Calculated properties

Sc4Ru2CuSn (R-3m) / DFT-r2SCAN / unit cell volume (hexagonal axes) 427.9 Å³ / number of formula units Z 3
IrRh2Sn (I4/mmm) / PET-MAD-S 1.6 (machine-learned potential) / unit cell volume (8 atoms) 120.9 Å³
CoGaGe (No. 216) / OFR2 / unit cell volume (Z = 4) 172.2 Å³
Ba₂IrNiO₆ (No. 225) / vdW-DF / unit cell volume 554.2 Å³ / number of atoms in the cell 40
YAl3N4 (Pm) / DFT-PBE / unit cell volume (8 atoms) 98.86 Å³
TmVP₄ (No. 55) / DFT-PBE / unit cell volume (Z = 4) 427.7 Å³
Ag2MnCl4 (Fd-3m) / r²SCAN+U+rVV10 / unit cell volume 1313 Å³ / number of atoms in the cell 56
ZrTa₄C₅ (No. 71) / MACE-MPA-0 (machine-learned potential) / unit cell volume 229.8 Å³ / number of atoms in the cell 20